orthorhombic NiB (Cmcm)
functional: MS-B86bl
unit cell volume (Z = 4): 63.53 Å³

tetragonal Ti2MoCd (P4/mmm)
functional: r2SCAN meta-GGA
volume of the unit cell (Z = 1): 68.92 Å³

rhombohedral Co2Ti3W(PO4)6 (R3)
functional: r2SCAN+U
unit-cell volume (hexagonal axes, Z = 3): 1333 Å³

EuMg2Ge2 (Fmmm)
functional: r2SCAN meta-GGA
unit cell volume: 444.9 Å³
number of atoms in the cell: 20

monoclinic BaVSi3O9 (Cc)
functional: r2SCAN+U
cell volume V (Z = 4): 740.9 Å³

tetragonal Zr2TiSn (P4/mmm)
functional: r2SCAN meta-GGA
volume of the unit cell (Z = 1): 83.36 Å³
volume per atom: 20.84 Å³

trigonal CsPb3(B3O6)(SO4)2 (P3m1)
functional: r2SCAN+rVV10
unit cell volume (Z = 1): 352.6 Å³

trigonal AgAlS2 (P3m1)
functional: r2SCAN meta-GGA
cell volume V: 73.40 Å³
number of atoms in the cell: 4
volume per atom: 18.35 Å³

monoclinic CoMnF4 (P2)
functional: r2SCAN+U
volume of the unit cell: 217.3 Å³
number of formula units Z: 3

GdHf3Ti7TaO24 (Pm)
functional: r2SCAN meta-GGA
unit cell volume (36 atoms): 427.3 Å³

ZrTi2O (Cmmm)
functional: GGA-PBEsol
unit cell volume (8 atoms): 115.2 Å³

Heusler Ni2ZrIn
functional: r2SCAN meta-GGA
volume of the conventional unit cell (Z = 4): 246.9 Å³

tetragonal NbCu2 (I4/mmm)
functional: PET-OMat-S (machine-learned potential)
unit cell volume (Z = 2): 84.17 Å³

Ga2B (P1)
functional: r2SCAN meta-GGA
volume of the conventional unit cell (Z = 24): 1139 Å³

ZrGaCd2 (I4/mmm)
functional: GGA-PBEsol
cell volume V: 156.7 Å³
number of atoms in the cell: 8

rhombohedral AlGa3O6 (R3)
functional: PET-OMat-S (machine-learned potential)
unit cell volume (hexagonal axes): 292.3 Å³
number of formula units Z: 3